Calculated properties

Na2LiRhH6 (space group P-3m1), -1.6% biaxial strain in the (0001) plane by HSE06+BSE -> energy of the lowest optically active exciton 3.590 eV, refractive index n at 589 nm with electron-hole interaction 2.081
rhombohedral CsKPtH₂ (space group R3m, #160) by HSE06+BSE -> energy of the lowest optically active exciton 1.859 eV
rhombohedral Pd₂SnPbF₁₂ (space group R3̄m, #166) by G0W0+BSE -> energy of the lowest optically active exciton 4.422 eV